DFT results

compound  symmetry  method  conventional cell volume [Å³]  number of atoms in the cell  volume per atom [Å³]
LiCa2NpSe4  P2/m  r2SCAN+rVV10  201.7  8  25.21